Computed values

| crystal | symmetry | theory | result |
|---|---|---|---|
| Ge2TeSe | Pm, No. 6 | GW (G₀W₀@HSE06) | Z(VBM) 0.78; CBM quasiparticle weight Z 0.78 |
| TiTa2O6 | P4_2/mnm, No. 136 | GW (G₀W₀@HSE06) | Z(VBM) 0.63; CBM quasiparticle weight Z 0.77 |
| Sr3CaTi4O12 | C2, No. 5 | GW (G₀W₀@r²SCAN) | Z(VBM) 0.74; CBM quasiparticle weight Z 0.75; calculated band gap in the presence of spin-orbit coupling 3.90 eV |
| Sr2CuO3 | Immm, No. 71 | GW (G₀W₀@r²SCAN) | Z(VBM) 0.68; CBM quasiparticle weight Z 0.64 |